CdI2-type vanadium diiodide in P-3m1, no. 164, at a temperature of 300 K by r2SCAN+U+rVV10 -> ω at 50% κ$_{ph}$ accumulation 52 cm^-1, ω at 90% κ$_{ph}$ accumulation 77 cm^-1
Ba4AgAuO6 in Cmcm, at 300 K by DFT-r2SCAN -> ω at 50% κ$_{ph}$ accumulation 43 cm^-1, ω at 90% κ$_{ph}$ accumulation 127 cm^-1
InN$_{4}$PZn$_{2}$ in Pmn2$_{1}$, no. 31, at a temperature of 300 K by DFT-r2SCAN -> ω at 50% κ$_{ph}$ accumulation 63 cm^-1, ω at 90% κ$_{ph}$ accumulation 105 cm^-1
BaMg2Bi2 in P-3m1, at 600 K by r2SCAN+rVV10 -> ω at 50% κ$_{ph}$ accumulation 47 cm^-1, ω at 90% κ$_{ph}$ accumulation 72 cm^-1
Cd$_{2}$MgO$_{3}$ in Cmc2$_{1}$, no. 36, at a temperature of 300 K by DFT-r2SCAN -> ω at 50% κ$_{ph}$ accumulation 45 cm^-1, ω at 90% κ$_{ph}$ accumulation 99 cm^-1
S$_{2}$TlYb in R-3m, no. 166, at a temperature of 300 K by DFT-r2SCAN -> ω at 50% κ$_{ph}$ accumulation 60 cm^-1, ω at 90% κ$_{ph}$ accumulation 120 cm^-1
BaMg$_{2}$Sb$_{2}$ in P-3m1, no. 164, at a temperature of 300 K by r2SCAN+rVV10 -> ω at 50% κ$_{ph}$ accumulation 57 cm^-1, ω at 90% κ$_{ph}$ accumulation 91 cm^-1
Ca$_{3}$F$_{3}$N in Pm-3m, no. 221, at a temperature of 600 K by DFT-r2SCAN -> ω at 50% κ$_{ph}$ accumulation 78 cm^-1, ω at 90% κ$_{ph}$ accumulation 219 cm^-1
niobium oxide dibromide in C2, no. 5, at a temperature of 600 K by r2SCAN+rVV10 -> ω at 50% κ$_{ph}$ accumulation 64 cm^-1, ω at 90% κ$_{ph}$ accumulation 657 cm^-1
thiospinel magnesium thiochromite, at a temperature of 300 K by DFT-r2SCAN -> ω at 50% κ$_{ph}$ accumulation 66 cm^-1, ω at 90% κ$_{ph}$ accumulation 164 cm^-1
niobium oxytriiodide in C2, no. 5, at a temperature of 300 K by r2SCAN+rVV10 -> ω at 50% κ$_{ph}$ accumulation 73 cm^-1, ω at 90% κ$_{ph}$ accumulation 693 cm^-1
double perovskite Ba$_{2}$MoNiO$_{6}$, at a temperature of 300 K by r2SCAN+U -> ω at 50% κ$_{ph}$ accumulation 74 cm^-1, ω at 90% κ$_{ph}$ accumulation 226 cm^-1
Cs$_{2}$S$_{3}$Sn in C2/m, no. 12, at a temperature of 300 K by r2SCAN+rVV10 -> ω at 50% κ$_{ph}$ accumulation 24 cm^-1, ω at 90% κ$_{ph}$ accumulation 70 cm^-1
In2SnTeO8 in Cmmm, at 600 K by DFT-r2SCAN -> ω at 50% κ$_{ph}$ accumulation 81 cm^-1, ω at 90% κ$_{ph}$ accumulation 213 cm^-1
AsTe in P-1, no. 2, at a temperature of 300 K by r2SCAN+rVV10 -> ω at 50% κ$_{ph}$ accumulation 27 cm^-1, ω at 90% κ$_{ph}$ accumulation 67 cm^-1
B$_{2}$CoGaO$_{6}$ in R-3, no. 148, at a temperature of 600 K by r2SCAN+U -> ω at 50% κ$_{ph}$ accumulation 124 cm^-1, ω at 90% κ$_{ph}$ accumulation 312 cm^-1
BaGaGeH in P3m1, no. 156, at a temperature of 600 K by DFT-r2SCAN -> ω at 50% κ$_{ph}$ accumulation 62 cm^-1, ω at 90% κ$_{ph}$ accumulation 121 cm^-1
Rb2Th2S5 in Cmce, at 300 K by r2SCAN+rVV10 -> ω at 50% κ$_{ph}$ accumulation 35 cm^-1, ω at 90% κ$_{ph}$ accumulation 104 cm^-1
Ag$_{2}$GaS$_{3}$ in Cc, no. 9, at a temperature of 300 K by DFT-r2SCAN -> ω at 50% κ$_{ph}$ accumulation 25 cm^-1, ω at 90% κ$_{ph}$ accumulation 63 cm^-1
NiO$_{7}$P$_{2}$ in P2$_{1}$, no. 4, at a temperature of 300 K by r2SCAN+U -> ω at 50% κ$_{ph}$ accumulation 83 cm^-1, ω at 90% κ$_{ph}$ accumulation 282 cm^-1
NiB4O7 in Cmcm, at 300 K by r2SCAN+U -> ω at 50% κ$_{ph}$ accumulation 112 cm^-1, ω at 90% κ$_{ph}$ accumulation 306 cm^-1
MgCdSe2 in P-4m2, at 300 K by r2SCAN+rVV10 -> ω at 50% κ$_{ph}$ accumulation 35 cm^-1, ω at 90% κ$_{ph}$ accumulation 83 cm^-1
BaSb in P-62m, at 300 K by r2SCAN+rVV10 -> ω at 50% κ$_{ph}$ accumulation 36 cm^-1, ω at 90% κ$_{ph}$ accumulation 76 cm^-1
γ-cobalt metavanadate in P-1, no. 2, at a temperature of 300 K by r2SCAN+U -> ω at 50% κ$_{ph}$ accumulation 70 cm^-1, ω at 90% κ$_{ph}$ accumulation 208 cm^-1
Sm2NiMnO6 in P21/c, at 600 K by r2SCAN+U -> ω at 50% κ$_{ph}$ accumulation 58 cm^-1, ω at 90% κ$_{ph}$ accumulation 202 cm^-1
Cs2CaEuBi2 in P-4m2, at 300 K by r2SCAN+rVV10 -> ω at 50% κ$_{ph}$ accumulation 22 cm^-1, ω at 90% κ$_{ph}$ accumulation 60 cm^-1
Ca$_{3}$SrTe$_{4}$ in Cmmm, no. 65, at a temperature of 600 K by r2SCAN+rVV10 -> ω at 50% κ$_{ph}$ accumulation 44 cm^-1, ω at 90% κ$_{ph}$ accumulation 89 cm^-1
clinopyroxene CaCoGe$_{2}$O$_{6}$, at a temperature of 600 K by r2SCAN+U -> ω at 50% κ$_{ph}$ accumulation 69 cm^-1, ω at 90% κ$_{ph}$ accumulation 220 cm^-1
BaO$_{6}$PtTe in P312, no. 149, at a temperature of 600 K by DFT-r2SCAN -> ω at 50% κ$_{ph}$ accumulation 67 cm^-1, ω at 90% κ$_{ph}$ accumulation 201 cm^-1
strontium hydride iodide in P4/nmm, no. 129, at a temperature of 300 K by r2SCAN+rVV10 -> ω at 50% κ$_{ph}$ accumulation 50 cm^-1, ω at 90% κ$_{ph}$ accumulation 94 cm^-1
potassium μ-oxo-bis(pentachlororuthenate(IV)) in I4/mmm, no. 139, at a temperature of 300 K by r2SCAN+rVV10 -> ω at 50% κ$_{ph}$ accumulation 31 cm^-1
B3 beryllium telluride, at a temperature of 300 K by DFT-r2SCAN -> ω at 50% κ$_{ph}$ accumulation 87 cm^-1, ω at 90% κ$_{ph}$ accumulation 125 cm^-1